## Mn3Fe7Ge6 in P-62m
r²SCAN results
conventional cell volume: 212.3 Å³
number of formula units Z: 1
volume per atom: 13.27 Å³

## tetragonal TiVZn6 in P4/mmm, #123
PET-MAD-S 1.6 (machine-learned potential) results
conventional cell volume (Z = 1): 111.9 Å³

## rhombohedral InAlO3 in R3c, #161
MACE-MPA-0+D3(BJ) (machine-learned potential) results
conventional cell volume (hexagonal axes, Z = 6): 309.7 Å³

## monoclinic AlHfBO5 in P21/c, #14
r²SCAN results
conventional cell volume: 331.8 Å³
number of atoms in the cell: 32

## monoclinic nickel metaborate in C2, #5
r2SCAN+U results
conventional cell volume: 114.7 Å³
number of formula units Z: 2
volume per atom: 8.190 Å³

## rhombohedral Ba2AgP in R3m, #160
PET-MAD-S 1.6+D3(BJ) (machine-learned potential) results
conventional cell volume (hexagonal axes): 447.7 Å³
number of atoms in the cell: 12

## trigonal HfVS4 in P-3m1, #164
PBE+D3(BJ) results
conventional cell volume: 227.2 Å³
number of formula units Z: 2

## cubic RaAc3 in Pm-3m, #221
r²SCAN results
conventional cell volume (4 atoms): 199.3 Å³

## GeS2 in P42/nmc
HSE06+D3 results
conventional cell volume: 128.5 Å³
number of formula units Z: 2

## cubic Ta3Si2N in P4132, #213
r²SCAN results
conventional cell volume (24 atoms): 326.2 Å³

## tetragonal ordered Cs0.5Rb0.5SrI3 in P4/mmm, #123
GGA-PBEsol results
conventional cell volume: 508.0 Å³
number of atoms in the cell: 10

## tetragonal MgIr2CoC in P4/mmm, #123
GGA-PBEsol results
conventional cell volume: 61.51 Å³
number of formula units Z: 1

## monoclinic Zn12ScZrTi4O7N11 in Pc, #7
HSE results
conventional cell volume: 888.5 Å³
number of atoms in the cell: 72
volume per atom: 12.34 Å³

## monoclinic BeSiAsP in Cc, #9
r²SCAN results
conventional cell volume: 284.3 Å³
number of atoms in the cell: 16

## SmBiV2O8 in I4132
r²SCAN results
conventional cell volume: 2003 Å³
number of formula units Z: 12
volume per atom: 13.91 Å³

## monoclinic PbVP2O8 in C2/c, #15
PBE+U results
conventional cell volume (Z = 4): 654.2 Å³

## orthorhombic CrAlB in Cmcm, #63
r²SCAN results
conventional cell volume: 121.4 Å³
number of atoms in the cell: 12

## monoclinic Mg2SnGeN4 in Pc, #7
PET-OMat-S (machine-learned potential) results
conventional cell volume: 211.2 Å³
number of formula units Z: 2
volume per atom: 13.20 Å³

## rhombohedral Si7Ge2Sn5 in R3m, #160
r²SCAN results
conventional cell volume (hexagonal axes, Z = 3): 1069 Å³

## Tl2MnGaF7 in Imma
PBE+U results
conventional cell volume (Z = 4): 730.8 Å³

## YbNi2P2 in Fmmm
GGA-PBEsol results
remark: doubtful: it relaxed to a cell whose proportions differ from the given one's by over 8%
conventional cell volume: 268.4 Å³
number of atoms in the cell: 20

## tetragonal AuTlAl4 in P4/mmm, #123
GGA-PBE results
conventional cell volume: 126.2 Å³
number of atoms in the cell: 6

## hexagonal Sr3CoC3P3 in P63/m, #176
r2SCAN50 results
conventional cell volume: 452.5 Å³
number of formula units Z: 2

## monoclinic Na2TiO2S in C2/c, #15
r²SCAN results
conventional cell volume (24 atoms): 409.9 Å³